Sc3Hf2Pt2Au3Sn5 in Imm2 by HSE06 → unit cell volume 657.6 Å³, number of formula units Z 2, volume per atom 21.92 Å³
GaPbTe in R-3m by rev-vdW-DF2 → unit cell volume (hexagonal axes, 18 atoms) 580.4 Å³, volume per atom 32.25 Å³
cubic GaV$_{4}$S$_{8}$ in F$\bar{4}$3m, #216 by PBEsol → unit cell volume (Z = 4) 860.6 Å³
orthorhombic LaCuAl$_{3}$ in Fmm2, #42 by SG4 → unit cell volume (20 atoms) 383.7 Å³
cubic Kr in Fm$\bar{3}$m, #225 by LDA → unit cell volume 151.1 Å³, number of atoms in the cell 4
tetragonal MoOBr$_{4}$ in I4, #79 by r2SCAN+D4 → unit cell volume 319.1 Å³, number of atoms in the cell 12
monoclinic Co$_{3}$NiAl$_{2}$ in Cm, #8 by HISS (remark: doubtful) → unit cell volume (Z = 2) 150.8 Å³
tetragonal MgCu$_{3}$ in I4/mmm, #139 by r²SCAN → unit cell volume 103.4 Å³, number of atoms in the cell 8, volume per atom 12.92 Å³
tetragonal SrRuO$_{3}$ in I4/mcm, #140 by MACE-MPA-0 (machine-learned potential) → unit cell volume (20 atoms) 251.0 Å³, volume per atom 12.55 Å³
IrSn2 in Fm-3m by PBEsol → unit cell volume 255.8 Å³, number of atoms in the cell 12, volume per atom 21.32 Å³
trigonal Pt$_{4}$Cu$_{3}$AgSb$_{8}$ in P$\bar{3}$m1, #164 by r²SCAN → unit cell volume (Z = 1) 334.6 Å³, volume per atom 20.91 Å³
cubic IrB in Pm$\bar{3}$m, #221 by PBE → unit cell volume 20.48 Å³, number of atoms in the cell 2
Hg2ZnTe3 in Cc by r2SCAN+rVV10 → unit cell volume 776.6 Å³, number of formula units Z 4
monoclinic TlFeVSe$_{3}$ in P2$_{1}$/m, #11 by r²SCAN → unit cell volume (12 atoms) 282.1 Å³
tetragonal CsSc$_{4}$SiO$_{2}$Te$_{2}$ in P4/mmm, #123 by r²SCAN → unit cell volume 233.8 Å³, number of atoms in the cell 10
triclinic Zn$_{4}$GaAl$_{5}$S$_{12}$ in P1, #1 by HSE06 → unit cell volume 481.4 Å³, number of formula units Z 1, volume per atom 21.88 Å³
tetragonal SrAu$_{2}$Al$_{2}$ in I4/mmm, #139 by optPBE-vdW → unit cell volume 221.4 Å³, number of formula units Z 2, volume per atom 22.14 Å³
rhombohedral Sr$_{6}$PdAu in R$\bar{3}$, #148 by r²SCAN → unit cell volume (hexagonal axes) 1075 Å³, number of atoms in the cell 24
monoclinic ordered Ta$_{0.5}$Nb$_{0.5}$O$_{2}$ in P2$_{1}$/c, #14 by r²SCAN → unit cell volume 141.4 Å³, number of atoms in the cell 12
cubic PtFe in Pm$\bar{3}$m, #221 by PBE (remark: not the ground state) → unit cell volume 28.53 Å³, number of atoms in the cell 2
In2PSb in R3m by PBE → unit cell volume (hexagonal axes) 375.7 Å³, number of formula units Z 3, volume per atom 31.31 Å³
trigonal ScVCl$_{6}$ in P$\bar{3}$1m, #162 by vdW-DF-cx → unit cell volume 198.3 Å³, number of formula units Z 1, volume per atom 24.78 Å³
tetragonal TiRhZn in P4/nmm, #129 by r²SCAN → unit cell volume 86.04 Å³, number of atoms in the cell 6
orthorhombic ordered Cs$_{2}$AgAs$_{0.5}$Sb$_{0.5}$ in Amm2, #38 by HSE06 → unit cell volume (16 atoms) 648.3 Å³, volume per atom 40.52 Å³